First-principles data

Calculations on CoAl2 (space group Fm-3m, No. 225) with PBEsol+DMFT yield an electronic heat capacity coefficient γ of 5.568 mJ/(mol K²).
With PBEsol+DMFT, we obtain for MoVTe4 (space group P-3m1, No. 164) (+2% biaxial strain in the (0001) plane) an electronic heat capacity coefficient γ of 21.306 mJ/(mol K²).